First-principles data

* La3Ag4In2 [C2/m]: r²SCAN principal component of the electric field gradient at the indium site 12.0 ×10²¹ V/m², ηQ(In) 0.26, magnitude of CQ(In) 224 MHz, max. NQR freq. (In) 37.2 MHz
* TaMoB3 [Cmcm]: r²SCAN principal component of the electric field gradient at the tantalum site 8.58 ×10²¹ V/m², ηQ(Ta) 0.01, magnitude of CQ(Ta) 658 MHz, max. NQR freq. (Ta) 141 MHz, principal component of the electric field gradient at the molybdenum site 3.90 ×10²¹ V/m², ηQ(Mo) 0.67
* Cs2Pb(SO4)2 [R-3m]: r²SCAN principal component of the electric field gradient at the cesium site -2.36 ×10²¹ V/m², ηQ(Cs) 0.00, magnitude of CQ(Cs) 0.195 MHz, max. NQR freq. (Cs) 0.042 MHz, principal component of the electric field gradient at the lead site -10.8 ×10²¹ V/m², ηQ(Pb) 0.00
* DyMnB4 [Pbam]: r²SCAN principal component of the electric field gradient at the manganese site 5.19 ×10²¹ V/m², ηQ(Mn) 0.56, magnitude of CQ(Mn) 41.4 MHz, max. NQR freq. (Mn) 11.8 MHz
* MnFe2Pd5 [Pbam]: r²SCAN principal component of the electric field gradient at the manganese site 1.94 ×10²¹ V/m², ηQ(Mn) 0.49, magnitude of CQ(Mn) 15.5 MHz, max. NQR freq. (Mn) 4.45 MHz, principal component of the electric field gradient at the iron site 5.19 ×10²¹ V/m², ηQ(Fe) 0.31
* CaMg2Zn2In2 [R-3m]: r²SCAN principal component of the electric field gradient at the calcium site -0.12 ×10²¹ V/m², ηQ(Ca) 0.00, magnitude of CQ(Ca) 0.115 MHz, max. NQR freq. (Ca) 0.025 MHz, principal component of the electric field gradient at the magnesium site -0.28 ×10²¹ V/m², ηQ(Mg) 0.00
* V5GaSi2 [I4/mcm]: r²SCAN principal component of the electric field gradient at the silicon site 2.67 ×10²¹ V/m², ηQ(Si) 0.42, principal component of the electric field gradient at the gallium site 0.67 ×10²¹ V/m², ηQ(Ga) 0.00, magnitude of CQ(Ga) 2.75 MHz, max. NQR freq. (Ga) 1.38 MHz
* CaIrZnIn [Cmc21]: r²SCAN principal component of the electric field gradient at the calcium site -3.29 ×10²¹ V/m², ηQ(Ca) 0.93, magnitude of CQ(Ca) 3.24 MHz, max. NQR freq. (Ca) 0.630 MHz, principal component of the electric field gradient at the zinc site 4.17 ×10²¹ V/m², ηQ(Zn) 0.34